Computed values

| Crystal | Symmetry | Method | Mean formation energy of a set of vacancies [eV] |
|---|---|---|---|
| ZrNiSi2 | Cmcm | r²SCAN | 1.27 |
| GeRhU | Pnma | r²SCAN | 1.79 |
| LuSi | Cmcm | r²SCAN | 2.14 |